Computed values

| Formula | Method | Remark | High-frequency dielectric constant ε∞ | Relative permittivity εr (static) |
|---|---|---|---|---|
| non-crystalline zirconium silicon oxide (Zr₀.₇₄Si₀.₂₆O₂) | r²SCAN+rVV10 | a learned potential made the glass | 3.99 | 16.5 |
| non-crystalline HfYAlOx (Hf:Y:Al = 44:31:25) | r²SCAN+rVV10 | a learned potential made the glass | 3.85 | 16.5 |
| non-crystalline Si-La-Al-O-N (cation ratio Si:La:Al = 81:14:5, N/(N+O) = 0.19) | r²SCAN+rVV10 | a learned potential made the glass | 2.89 | 7.59 |
| non-crystalline B–C–N (45 at.% B, 10 at.% C and 45 at.% N, density 1.925 g/cm³) | r²SCAN+rVV10 | a learned potential made the glass | 3.95 | 5.80 |
| non-crystalline HfSiBaAlOx (Hf:Si:Ba:Al = 67:14:13:6) | r²SCAN+rVV10 | a learned potential made the glass | 3.69 | 15.0 |
| non-crystalline InGeZrOx (In:Ge:Zr = 61:25:14) | r²SCAN+rVV10 | a learned potential made the glass | 4.10 | 15.7 |
| non-crystalline ZnGaOx (Zn:Ga = 63:37) | r²SCAN+rVV10 | a learned potential made the glass | 3.84 | 11.6 |
| non-crystalline SnInGeAlOx (Sn:In:Ge:Al = 46:24:22:8) | r²SCAN+rVV10 | a learned potential made the glass | 3.94 | 13.0 |
| amorphous Nb73La20Si7 oxide | r²SCAN+rVV10 | a learned potential made the glass | 4.29 | 20.7 |
| non-crystalline Hf-Al-O-N (cation ratio Hf:Al = 51:49, N/(N+O) = 0.12) | r²SCAN+rVV10 | a learned potential made the glass | 4.09 | 17.9 |
| non-crystalline ZrLaAlSiOx (Zr:La:Al:Si = 37:31:25:7) | r²SCAN+rVV10 | a learned potential made the glass | 3.94 | 18.6 |
| non-crystalline HfNbYSiOx (Hf:Nb:Y:Si = 36:29:29:6) | r²SCAN+rVV10 | a learned potential made the glass | 4.34 | 20.8 |